Simulation summary

1. HfCoB4 (Cmmm, #65): DFT (r2SCAN) modulus of hydrostatic compression 247 GPa
2. kesterite Cu2ZnSnSe4 (I-4, #82): DFT (r2SCAN) modulus of hydrostatic compression 64.1 GPa